Simulation summary

Y6Cu11O24 (space group P-1)
functional: r²SCAN+U
cell volume V (Z = 1): 454.3 Å³

As$_4$SnTl$_2$Zn (space group I$\bar{4}$2m)
functional: HSE06 hybrid DFT
cell volume V: 445.2 Å³
number of atoms in the cell: 16

Ag$_4$CaPd (space group F$\bar{4}$3m)
functional: HISS
cell volume V: 475.1 Å³
number of atoms in the cell: 24

NiPt$_2$Sn$_4$ (space group R$\bar{3}$m)
functional: r2SCAN meta-GGA
cell volume V (hexagonal axes): 426.7 Å³
number of atoms in the cell: 21
volume per atom: 20.32 Å³

GeI$_2$La$_2$ (space group R$\bar{3}$m)
functional: rev-vdW-DF2
cell volume V (hexagonal axes, 15 atoms): 556.0 Å³

Ga$_3$O$_6$Ti (space group R3)
functional: MACE-MPA-0 (machine-learned potential)
cell volume V (hexagonal axes, Z = 3): 308.2 Å³

Hf2NbAg (space group P4/mmm)
functional: r²SCAN-L
cell volume V (Z = 1): 79.64 Å³

Pa$_2$PuS$_3$ (space group C2/m)
functional: r2SCAN meta-GGA
cell volume V: 257.2 Å³
number of atoms in the cell: 12

CMo$_2$Ta (space group P6$_3$/mmc)
functional: HSE06 hybrid DFT
cell volume V (Z = 2): 111.0 Å³

Br$_2$O$_3$S$_2$Sn (space group P3$_1$21)
functional: rev-vdW-DF2
cell volume V (24 atoms): 522.5 Å³

hollandite-type Ir$_4$KO$_8$ (space group I4/m)
functional: MACE-MPA-0 (machine-learned potential)
cell volume V: 328.7 Å³
number of formula units Z: 2

AlRu$_7$ (space group Fm$\bar{3}$m)
functional: SOGGA
cell volume V: 426.2 Å³
number of atoms in the cell: 32
volume per atom: 13.32 Å³